According to r²SCAN and r²SCAN+rVV10, ordered Hf0.5Ti0.5S3 (No. 6) (remark: signs depend on the cell's orientation) has an electronic part of the linear electro-optic coefficient r33 of 3.76 pm/V, an electronic part of the linear electro-optic coefficient r42 of -1.64 pm/V, an electronic part of the linear electro-optic coefficient r51 of -1.09 pm/V, an electronic part of the linear electro-optic coefficient r13 of -0.75 pm/V, an electronic part of the linear electro-optic coefficient r23 of -0.95 pm/V and an electronic part of the linear electro-optic coefficient r62 of 0.04 pm/V.

According to r2SCAN meta-GGA, Zn3Al2S6 (R3) (remark: signs depend on the cell's orientation) has an electronic part of the linear electro-optic coefficient r33 of -0.74 pm/V, an electronic part of the linear electro-optic coefficient r51 of 0.55 pm/V, an electronic part of the linear electro-optic coefficient r13 of 0.56 pm/V, an electronic part of the linear electro-optic coefficient r11 of 0.20 pm/V, an electronic part of the linear electro-optic coefficient r41 of 0.00 pm/V and an electronic part of the linear electro-optic coefficient r22 of 0.02 pm/V.